First-principles data

compound & space group & method & cell volume (10 atoms) [Å³] \\
\hline
CaTi₂Pt₂ & I4/mmm & MS-B86bl & 201.8 \\